r2SCAN run on CaY2O4 (Cmcm, no. 63) finished: G = 52.5 GPa, Young's modulus = 139 GPa, Poisson's ratio (μ) = 0.32, density = 4.74 g/cc, bulk modulus (K) = 129 GPa, universal anisotropic index = 3.2
r2SCAN run on barium zinc oxide (BaZnO2) (P3_121, no. 152) finished: G = 36 GPa, Young's modulus = 97 GPa
r2SCAN run on La2Cu2Al (Immm, no. 71) finished: G = 16 GPa, Young's modulus = 44 GPa
r2SCAN run on Ni2CuAl3 (Cmmm, no. 65) finished: G = 77 GPa, Young's modulus = 200 GPa